DFT results

[r2SCAN] LiAuS2 in C2/m: enthalpy of formation = -0.6 eV per atom
[r2SCAN+rVV10] SnAs2S in Pm: enthalpy of formation = -0.2 eV per atom
[r2SCAN+rVV10] KMgH2F in P4/mmm, No. 123: enthalpy of formation = -1.4 eV per atom
[r2SCAN+rVV10] Hg2WO4 (mercury(I) tungstate) in C2/c, No. 15: enthalpy of formation = -1.5 eV per atom [expt.: Hg2WO4 (phase not stated): formation enthalpy = -958 kJ/mol (298 K)]
[r2SCAN+rVV10] Lu2RuCF2 in Immm, No. 71: enthalpy of formation = -2.2 eV per atom
[r2SCAN] ZrNbFe3Co in R3m: enthalpy of formation = -0.1 eV per atom
[PBE0] B2SO6 in Fdd2, No. 43: enthalpy of formation = -1.9 eV per atom
[PBE] LaNi2Si in R-3m, No. 166: enthalpy of formation = -0.7 eV per atom